Simulation summary

| formula | space group | method | result |
|---|---|---|---|
| B2 AuMg | Pm-3m | MS2 | volume of the conventional unit cell (Z = 1) 34.67 Å³ |
| ZnCd₅O₆ | P-3m1, no. 164 | GGA-PBEsol | unit cell volume 149.1 Å³; number of formula units Z 1; volume per atom 12.43 Å³ |
| GaZnAsTe | Cc, no. 9 | r²SCAN+rVV10 | volume of the conventional unit cell 404.5 Å³; number of atoms in the cell 16; volume per atom 25.28 Å³ |
| Sn₈Au₄CuCo | P-1, no. 2 | GGA-PBEsol | volume of the unit cell (Z = 1) 301.8 Å³ |
| SnSrF₆ | P312, no. 149 | r²SCAN | cell volume V 137.0 Å³; number of atoms in the cell 8 |
| TaVSn | I4mm | r²SCAN | unit cell volume 104.4 Å³; number of formula units Z 2 |
| Ni8In2As | P4/mmm | GGA-PBE | unit cell volume 143.9 Å³; number of atoms in the cell 11; volume per atom 13.08 Å³ |
| Mg₂GeSiP₄ | I-4, no. 82 | optB88-vdW | unit cell volume 349.6 Å³; number of formula units Z 2 |
| NbTaC₂ | P-6m2, no. 187 | GGA-PBEsol | unit-cell volume 45.29 Å³; number of formula units Z 1; volume per atom 11.32 Å³ |
| sphalerite (ZnS) | - | r²SCAN0 | cell volume (Z = 4) 156.8 Å³; volume per atom 19.60 Å³ |
| TaCoTe₂ | P2₁/c, no. 14 | r²SCAN+rVV10 | unit cell volume 365.4 Å³; number of atoms in the cell 16; volume per atom 22.84 Å³ |
| MAX-phase InZr₂N | - | BEEF-vdW | cell volume V (Z = 2) 142.0 Å³ |